beta-Ga2O3 [C2/m, no. 12], C-on-O substitution paired with an O-site vacancy; HSE06 (remark: C_O–v_O(+6) may not be converged; the host may rearrange around C_O–v_O(+4); the host may rearrange around C_O–v_O(+6)); charge-state transition level (+6/+4) referenced to the VBM: 1.65 eV; charge-state transition level (+6/+4) under the CBM: 2.54 eV